DFT results

Calculations on Mg₃BeSe₂Te₂ in R3m, No. 160 with hybrid DFT (HSE06) yield an atomic volume of 27.1 Å³ per atom.

Calculations on Tl2CuAsO4 in P21/c with DFT (r2SCAN) yield an atomic volume of 17.3 Å³ per atom.

Calculations on gallium selenide (Ga₂Se₅) in C2/m, No. 12 with r²SCAN+D4 yield an atomic volume of 25.1 Å³ per atom.

With DFT (r2SCAN), we obtain for zirconium aluminum boride (ZrAl₂B₆) in P6/mmm, No. 191 an atomic volume of 9.2 Å³ per atom.